a-Al2O3 covered by crystalline Ta3Pt, interfacial oxygen 4.5 nm⁻² was studied in r2SCAN meta-GGA (remark: a learned potential made the glass; this method failed its lab check), where its metal gate effective work function equals 4.246 eV.
a-Al2O3 covered by crystalline Ti3TaN4, interfacial oxygen 4.5 nm⁻² was studied in r2SCAN meta-GGA (remark: a learned potential made the glass; this method failed its lab check), where its metal gate effective work function equals 4.937 eV.
crystalline VN on amorphous ZrO2 was studied in r2SCAN meta-GGA (remark: a learned potential made the glass; this method failed its lab check), where its metal gate effective work function equals 3.833 eV.
Within r2SCAN meta-GGA, a-Al2O3 covered by Nb3Ba (remark: a learned potential made the glass; this method failed a lab check: effective work function on HfO₂) is found to have a metal gate effective work function of 3.216 eV.
a-Al2O3 covered by Zr3Al was studied in r2SCAN meta-GGA (remark: a learned potential made the glass; this method failed a lab check: effective work function on HfO₂), where its metal gate effective work function equals 3.62 eV.
a-HfO2 covered by Ta3Cd was studied in r2SCAN meta-GGA (remark: a learned potential made the glass; this method failed a lab check: effective work function on HfO₂), where its metal gate effective work function equals 3.724 eV.
a-ZrO2 covered by AgW was studied in r2SCAN meta-GGA (remark: a learned potential made the glass; this method failed a lab check: effective work function on HfO₂), where its metal gate effective work function equals 3.892 eV.
Within r2SCAN meta-GGA, a-HfO2 covered by Re3Ba (remark: a learned potential made the glass; this method failed a lab check: effective work function on HfO₂) is found to have a metal gate effective work function of 3.34 eV.
Within r2SCAN meta-GGA, BaCo on amorphous SiO2 (remark: a learned potential made the glass) is found to have a metal gate effective work function of 2.719 eV, a metal work function after separation from the dielectric of 2.283 eV and an ideal work of separation with unrelaxed surfaces of 2.380 J m-2.
a-SiO2 covered by Tl3Pt was studied in r2SCAN meta-GGA (remark: a learned potential made the glass), where its metal gate effective work function equals 3.73 eV, its metal work function after separation from the dielectric equals 3.60 eV and its ideal work of separation with unrelaxed surfaces equals 0.138 J m-2.
Within r2SCAN meta-GGA, a-Al2O3 covered by Nb3Pb (remark: a learned potential made the glass; this method failed a lab check: effective work function on HfO₂) is found to have a metal gate effective work function of 4.151 eV.
Within r2SCAN meta-GGA, crystalline W3YN4 on amorphous HfSiO4 with 7 O/nm² between them (remark: a learned potential made the glass; this method failed its lab check) is found to have a metal gate effective work function of 4.773 eV.
Within r2SCAN meta-GGA, Hf3V on amorphous HfSiO4 (remark: a learned potential made the glass; this method failed a lab check: effective work function on HfO₂) is found to have a metal gate effective work function of 4.058 eV.
crystalline Nb3Mo on amorphous HfO2 with 7 O/nm² between them was studied in r2SCAN meta-GGA (remark: a learned potential made the glass; this method failed its lab check), where its metal gate effective work function equals 3.964 eV.
a-Al2O3 covered by crystalline PtTa, interfacial oxygen 4.5 nm⁻² was studied in r2SCAN meta-GGA (remark: a learned potential made the glass; this method failed its lab check), where its metal gate effective work function equals 4.707 eV.
a-ZrO2 covered by largely disordered Pb3Pd, interfacial oxygen 7 nm⁻² was studied in r2SCAN meta-GGA (remark: a learned potential made the glass; this method failed its lab check), where its metal gate effective work function equals 4.786 eV.